{"compound": "PbSn₂CdS₄", "space_group": "P2/m", "method": "PET-OMAD-S (machine-learned potential)", "frequency of the lowest Γ-point optical mode (negative values denote imaginary frequencies) [cm⁻¹]": 41.47}
{"compound": "KAgC2", "space_group": "P4/mmm", "system": "-1.5% biaxial strain in the (110) plane", "method": "PBEsol", "frequency of the lowest Γ-point optical mode (negative values denote imaginary frequencies) [cm⁻¹]": 63.43}
{"compound": "CuAl₃P₂S₂", "space_group": "P-4m2", "method": "PBEsol", "frequency of the lowest Γ-point optical mode (negative values denote imaginary frequencies) [cm⁻¹]": 77.06}
{"compound": "CeCo₂Ga₂", "space_group": "I4/mmm", "method": "PBEsol", "frequency of the lowest Γ-point optical mode (negative values denote imaginary frequencies) [cm⁻¹]": 84.07}
{"compound": "GeNb3C3Sn", "space_group": "Pmm2", "system": "+1.5% biaxial strain in the (001) plane", "method": "r2SCAN+rVV10", "frequency of the lowest Γ-point optical mode (negative values denote imaginary frequencies) [cm⁻¹]": 43.84}
{"compound": "Pd₉Al₂Cd", "space_group": "P-3m1", "method": "SevenNet-0 (machine-learned potential)", "frequency of the lowest Γ-point optical mode (negative values denote imaginary frequencies) [cm⁻¹]": 15.41}
{"compound": "Y₂HfTi₃Ir₄", "space_group": "C222", "system": "+0.8% uniaxial strain along [100]", "method": "PBEsol", "frequency of the lowest Γ-point optical mode (negative values denote imaginary frequencies) [cm⁻¹]": 65.15}
{"compound": "Au₂AgZn", "space_group": "P4/mmm", "system": "at 6 GPa", "method": "BLYP", "remark": "doubtful: the pseudopotential, basis or grid may have caused an error", "frequency of the lowest Γ-point optical mode (negative values denote imaginary frequencies) [cm⁻¹]": 70.60}
{"compound": "Cs₂SnCl₃Br", "space_group": "I4mm", "method": "LDA", "remark": "doubtful", "frequency of the lowest Γ-point optical mode (negative values denote imaginary frequencies) [cm⁻¹]": -36.24}
{"compound": "Pb₂Sn₂SeTe₃", "space_group": "R3m", "system": "-1% biaxial strain in the (0001) plane", "method": "MACE-MPA-0 (machine-learned potential)", "frequency of the lowest Γ-point optical mode (negative values denote imaginary frequencies) [cm⁻¹]": 35.56}
{"compound": "Zr₃Ru", "space_group": "Immm", "method": "PET-OMat-S (machine-learned potential)", "frequency of the lowest Γ-point optical mode (negative values denote imaginary frequencies) [cm⁻¹]": 111.9}
{"compound": "LaH₂I", "space_group": "R-3m", "system": "+3% shear strain between [11-20] and [1-100]", "method": "HSE06+D3(BJ)", "frequency of the lowest Γ-point optical mode (negative values denote imaginary frequencies) [cm⁻¹]": 38.70}